DFT results

1. strontium rhodium copper hydride (SrRhCuH6) [P312]: DFT-r2SCAN unit cell volume (Z = 1) 93.15 Å³
2. ScInN2 [C2]: DFT-PBE cell volume V 394.1 Å³, number of formula units Z 8
3. iron nitride (Fe6N5) [R-3m]: DFT-r2SCAN conventional cell volume (hexagonal axes, Z = 3) 356.1 Å³, volume per atom 10.79 Å³
4. rock salt gallium phosphide [Fm-3m]: MACE-MPA-0 (machine-learned potential) unit cell volume (Z = 4) 134.6 Å³
5. bismuth telluride (Bi10Te3) [R-3m]: r2SCAN+rVV10 unit cell volume (hexagonal axes) 1377 Å³, number of atoms in the cell 39
6. tantalum gallium carbide (Ta3GaC2) [P63/mmc]: DFT-HSE06 cell volume V (12 atoms) 156.8 Å³
7. InGaAlN3 [Imm2]: DFT-r2SCAN unit-cell volume 149.0 Å³, number of formula units Z 2
8. Sr3Pd4P4 [Pmmm]: DFT-r2SCAN unit cell volume 217.8 Å³, number of atoms in the cell 11, volume per atom 19.80 Å³
9. In2SeS [P-6m2]: rev-vdW-DF2 volume of the conventional unit cell 228.3 Å³, number of formula units Z 2, volume per atom 28.54 Å³
10. SrCoSi [P4/nmm]: DFT-r2SCAN volume of the conventional unit cell (Z = 2) 137.2 Å³
11. Ti4Pb4SrBa7O24 [R-3m]: DFT-r2SCAN conventional cell volume (hexagonal axes) 1686 Å³, number of formula units Z 3
12. Rh3Pt [I4/mmm]: HSEsol unit-cell volume (Z = 2) 108.5 Å³